DFT results

rock-salt MnN (space group Fm-3m), (100) surface by DFT-r2SCAN (remark: on (100), O next to Mn, H to Mn and N) => barrier to splitting adsorbed H2O in r2SCAN 0.53 eV, barrier to splitting gaseous H2O in r2SCAN 0.16 eV, transition-state energy for splitting H2O in r2SCAN 0.159 eV